With r2SCAN+rVV10, we obtain for the (331) surface plane of LuTaOs2 (Fm-3m, no. 225) a surface energy γ of 3.04 J/m2. With r2SCAN with HSE06 band edges, we obtain for Cl replacing O in Cs2SO4 (Pnma, no. 62) (Wyckoff position 4c at (0.44, 0.25, 0.59), growth conditions giving the defect its lowest formation energy) a ΔE_f(q = +1) with the Fermi energy at the VBM of -1.06 eV, a ΔE_f(q = 0) with the Fermi energy at the VBM of 2.03 eV and a ΔE_f(q = -1) with the Fermi energy at the VBM of 5.64 eV. With r2SCAN, we obtain for MnV2O5 (Cmcm) an E_f of -2.48 eV per atom. Calculations on 1L-CdPSe3/1L-MoSe2 with r2SCAN+rVV10 with HSE06 band edges yield a conduction band discontinuity ΔE_c (positive if higher in CdPSe3) of -0.035 eV. With r2SCAN+U, we obtain for Rb2MnU3O11 (R-3c) a bulk modulus divided by modulus of rigidity of 2.41, a longitudinal elastic wave velocity (v_l) of 4.76 km s⁻¹, a transverse acoustic velocity of 2.46 km s⁻¹, an average elastic wave velocity v_m of 2.76 km s⁻¹, a T_Debye of 332 K and a minimum phonon thermal conductivity of 0.88 W/m·K. With r2SCAN, we obtain for MnCuAu14 (Amm2, no. 38) a bandgap calculated with spin–orbit coupling (SOC) of 0.00 eV. Calculations on Cs2KSb (P63/mmc, no. 194) with r2SCAN+rVV10 yield an E_above_hull of 13 meV atom⁻¹, a cohesive energy of 1.89 eV per atom, a D_calc of 3.60 g/cm3 and a spin-orbit-corrected formation energy per atom of -0.576 eV per atom. Calculations on Pd4PtAg3 (C2/m, no. 12) with r2SCAN yield a density of states at the Fermi energy including spin-orbit interaction of 1.00 per eV per atom. Calculations on the (10-10) surface of Sr2CaO3 (P-3m1) (9.2 Å film) with r2SCAN+D4 yield a surface energy γ of 1.80 J/m2. Calculations on Zr3RhPt2Zn2Al (Amm2, no. 38) with r2SCAN (remark: metallic, and in good metals electrons carry most of the heat) yield a bulk modulus divided by modulus of rigidity of 3.49, a longitudinal elastic wave velocity (v_l) of 4.71 km s⁻¹, a transverse acoustic velocity of 2.15 km s⁻¹, an average elastic wave velocity v_m of 2.42 km s⁻¹, a T_Debye of 278 K and a minimum phonon thermal conductivity of 0.75 W/m·K. Calculations on interstitial O in R-Nb2O5 (C2/m, no. 12) with r2SCAN with HSE06 band edges (remark: further charges may be stable) yield a charge-state transition level (0/2−) referenced to the VBM of 1.84 eV and a charge-state transition level (0/2−) under the CBM of 1.88 eV. With r2SCAN, we obtain for Ba2OF2 (Ibam, no. 72) a bulk modulus divided by modulus of rigidity of 2.80, a longitudinal elastic wave velocity (v_l) of 3.43 km s⁻¹, a transverse acoustic velocity of 1.68 km s⁻¹, an average elastic wave velocity v_m of 1.89 km s⁻¹, a T_Debye of 196 K and a minimum phonon thermal conductivity of 0.46 W/m·K. With r2SCAN+D3(BJ)-ATM, we obtain for Lu replacing Ca in Na3Ca3AlSb4 (P63mc, no. 186) (1 out of 12) (remark: doubtful) a net spin magnetisation per cell of 0.500 μ_B and a max. atomic spin moment m_s of 0.105 μ_B. Calculations on the (111) surface plane of double perovskite Ba2NiMoO6 with r2SCAN+U (remark: may be polar) yield a surface energy γ of 1.55 J/m2. Calculations on Ca8Zn4Ge5Si3O28 (P1, no. 1) with r2SCAN yield an E_above_hull of 3 meV atom⁻¹, a cohesive energy of 5.44 eV per atom and a D_calc of 3.98 g/cm3. Calculations on MgAu6In (I4/mmm, no. 139) with r2SCAN yield an E_f of -0.24 eV per atom.